First-principles data

r2SCAN+U gives monoclinic SmCoB$_5$O$_{10}$ (P2$_1$/c) a volume of the unit cell (68 atoms) of 616.8 Å³.
DFT-r2SCAN predicts that MoCrPt6 (P4/mmm) has a volume of the conventional unit cell (Z = 1) of 121.2 Å³.
rev-vdW-DF2 gives 2H-WSe$_2$ (P6$_3$/mmc) a cell volume of 123.8 Å³ and a number of atoms in the cell of 6.
PET-OMAD-S (machine-learned potential) predicts that Cd2Zn3Ga3 (R32) has a unit cell volume (hexagonal axes, Z = 3) of 421.5 Å³.